Calculated properties

Mg2Rh5PdB2 in P4/mbm / r²SCAN / energy above hull: 33 meV/atom / cohesive energy: 5.17 eV/atom / states at Fermi level: 0.64 per eV per atom / unenhanced Sommerfeld coefficient: 15.2 mJ/(mol K²) / density: 8.75 g/cm³